crystal & space group & functional & ρ × λ (worst axis) [×10⁻¹⁶ Ω m²] \\
\hline
Cu4CaAs2 & R-3m & r2SCAN & 34.2 \\